Calculated properties

Ba2Pa2O7 [No. 74]; DFT-r2SCAN; energy above hull 0.0 meV/atom; cohesive energy 7.03 eV/atom; density 7.21 g/cm³; formation energy with spin-orbit coupling -3.715 eV/atom
Y3BiTe [No. 62]; r2SCAN+rVV10; energy above hull 36 meV/atom; cohesive energy 4.69 eV/atom; density 6.78 g/cm³; formation energy with spin-orbit coupling -1.062 eV/atom